First-principles data

Q: What does r2SCAN+rVV10 shifted to the HSE06 gap give for Gd$_{4}$Po$_{3}$S$_{4}$ (C2/m)?
A: The refractive index at 589 nm (along b) is 3.16, the refractive index at 589 nm (at 42° from a) is 3.26 and the refractive index at 589 nm (at 30° from c) is 4.43.

Q: What does r2SCAN+rVV10 shifted to the HSE06 gap give for LiAgI$_{2}$ (lithium silver iodide) (P3m1)?
A: The refractive index at 589 nm (across c) is 2.03 and the refractive index at 589 nm (along c) is 2.04.

Task: estimate the r2SCAN+U+rVV10 shifted to the HSE06 gap result for Mn$_{2}$Sb$_{3}$O$_{6}$Cl (P2/c).
Answer: refractive index at 589 nm (at 25° from c) 2.11, refractive index at 589 nm (along b) 2.15 and refractive index at 589 nm (at 11° from a) 2.16

Task: estimate the r2SCAN+rVV10 shifted to the HSE06 gap result for Bi$_{5}$O$_{7}$I (C2/m).
Answer: refractive index at 589 nm (at 51° from a) 2.44, refractive index at 589 nm (at 34° from c) 2.46 and refractive index at 589 nm (along b) 2.56

Task: estimate the r2SCAN shifted to the HSE06 gap result for Y2ZnS4 (Pnma).
Answer: refractive index at 589 nm (along a) 2.41, refractive index at 589 nm (along b) 2.43 and refractive index at 589 nm (along c) 2.41

Q: What does r2SCAN+U+rVV10 shifted to the HSE06 gap give for TlCoScCl$_{6}$ (thallium cobalt scandium chloride) (C2)?
A: The refractive index at 589 nm (at 4° from a) is 1.89, the refractive index at 589 nm (along b) is 1.90 and the refractive index at 589 nm (nearly perpendicular to the ab plane) is 1.91.

Task: estimate the r2SCAN+rVV10 shifted to the HSE06 gap result for EuGa$_{2}$Se$_{2}$S$_{2}$ (Cccm).
Answer: refractive index at 589 nm (along a) 2.58, refractive index at 589 nm (along b) 2.36 and refractive index at 589 nm (along c) 2.48

Q: What does r2SCAN shifted to the HSE06 gap give for Nd$_{3}$VO$_{4}$Se$_{3}$ (Pm)?
A: The refractive index at 589 nm (at 53° from a) is 2.35, the refractive index at 589 nm (at 37° from c) is 2.46 and the refractive index at 589 nm (along b) is 3.16.